Simulation summary

Calculations on Fe5Pt3Ni2 in P4/mmm with PET-OMat-S (machine-learned potential) yield a cell volume of 127.5 Å³ and a number of formula units Z of 1.
With MACE-MPA-0 (machine-learned potential), we obtain for FeIr₇ in #225 (remark: not the ground state) a unit cell volume (Z = 4) of 455.8 Å³.
Calculations on Sr2TiNbSe6 in P-3m1 with LDA yield a cell volume V (Z = 1) of 233.9 Å³.
With PET-OMat-S (machine-learned potential), we obtain for Ti₂RhAl₅ in #12 a unit cell volume of 250.7 Å³ and a number of atoms in the cell of 16.
Calculations on HfNi₃Zn₉ in #12 with r²SCAN yield a unit cell volume (26 atoms) of 350.2 Å³.
With rev-vdW-DF2, we obtain for GeSb₂Se₄ in #119 a cell volume V of 376.4 Å³, a number of formula units Z of 2 and a volume per atom of 26.89 Å³.
With LDA, we obtain for Ge₂BiSbSe₅ in #160 a unit-cell volume (hexagonal axes) of 664.2 Å³, a number of formula units Z of 3 and a volume per atom of 24.60 Å³.
Calculations on PbBiO2I in Cmcm with optB86b-vdW yield a unit cell volume of 450.4 Å³, a number of atoms in the cell of 20 and a volume per atom of 22.52 Å³.
Calculations on antiperovskite Na₃OBr with r²SCAN yield a volume of the unit cell of 92.85 Å³, a number of atoms in the cell of 5 and a volume per atom of 18.57 Å³.
Calculations on Hf₂NbC₃ in #12 with BEEF-vdW yield a unit cell volume (12 atoms) of 145.0 Å³ and a volume per atom of 12.08 Å³.
Calculations on Bi2Co2O5 in Iba2 with r²SCAN+U+rVV10 yield a conventional cell volume of 531.7 Å³, a number of atoms in the cell of 36 and a volume per atom of 14.77 Å³.
Calculations on SrHfBiSb5 in P4/mmm with PET-OMat-S (machine-learned potential) yield a conventional cell volume (8 atoms) of 223.6 Å³.
With r²SCAN, we obtain for MoNi₂Ru in #119 a unit cell volume of 100.0 Å³ and a number of formula units Z of 2.
With HSE, we obtain for MnP-type MoAs in Pnma a unit cell volume (Z = 4) of 127.0 Å³.
Calculations on CuNiV2O7 in Cc with r²SCAN+rVV10 yield a cell volume (Z = 4) of 570.6 Å³.
With r²SCAN+rVV10, we obtain for WMoCl4F2 in Cm a volume of the conventional unit cell of 321.9 Å³, a number of formula units Z of 2 and a volume per atom of 20.12 Å³.
With BEEF-vdW, we obtain for Ti3Mo2Si3C8 in P3m1 a unit cell volume of 194.3 Å³ and a number of atoms in the cell of 16.
Calculations on La₂NiSi₃ in #25 with r²SCAN yield a unit-cell volume (6 atoms) of 126.3 Å³.
Calculations on Ba₂HfOS₃ in #63 with r²SCAN yield a unit cell volume (Z = 16) of 2747 Å³ and a volume per atom of 24.53 Å³.
With r²SCAN, we obtain for Bi₂MgTiO₆ in #146 a conventional cell volume (hexagonal axes, 30 atoms) of 378.3 Å³.
Calculations on ScPb₃Se₄ in #221 with GGA-PBE yield a unit-cell volume of 223.2 Å³ and a number of formula units Z of 1.
Calculations on FePdS₂ in #187 with MACE-MPA-0 (machine-learned potential) yield a unit cell volume (Z = 1) of 61.42 Å³.
With PET-OMAD-S (machine-learned potential), we obtain for LiZn₂Al₂ in #129 a unit cell volume (10 atoms) of 173.4 Å³.
Calculations on NbOBr₃ in #113 with r²SCAN+D4 yield a volume of the conventional unit cell of 536.4 Å³, a number of formula units Z of 4 and a volume per atom of 26.82 Å³.